| formula | symmetry | functional | molar heat capacity at constant volume at 298 K (harmonic, r²SCAN) [J/(mol K)] |
|---|---|---|---|
| LiNi4Sn5 | P-6m2 | r²SCAN, harmonic, at constant volume | 234 |
| Na2KB3O6 | C2/c | r²SCAN, harmonic, at constant volume | 194 |
| BeRe6B2 | Pbcn | r²SCAN, harmonic, at constant volume | 189.0 |
| Hg3AuCaCs | P3m1 | r²SCAN, harmonic, at constant volume | 147.6 |